{"compound": "trigonal selenium", "method": "PBE+D3(BJ)", "volume of the conventional unit cell [Å³]": 73.30, "number of atoms in the cell": 3, "volume per atom [Å³]": 24.43}
{"compound": "Na2CuPS4", "space_group": "I-42m, No. 121", "method": "PBEsol", "unit-cell volume [Å³]": 341.7, "number of atoms in the cell": 16}
{"compound": "MnBi2O6", "space_group": "P-31m, No. 162", "method": "PBEsol", "unit cell volume (Z = 1) [Å³]": 112.0, "volume per atom [Å³]": 12.45}
{"compound": "NaLi2Sb", "space_group": "Fm-3m, No. 225", "method": "r2SCAN", "unit-cell volume [Å³]": 315.4, "number of formula units Z": 4}